First-principles data

We ran r2SCAN+rVV10 on a neutral aluminum vacancy defect (VAl) in AgZn₂AlTe₄ (silver zinc aluminum telluride) (space group #121) (Al-rich chemical potentials) and found that its unrelaxed formation energy is 3.77 eV and its change of net moment is 1.1 μB.